DFT-LDA predicts that Na₄I₃Br (space group Pm-3m) has a volume of the unit cell of 233.4 Å³ and a number of atoms in the cell of 8.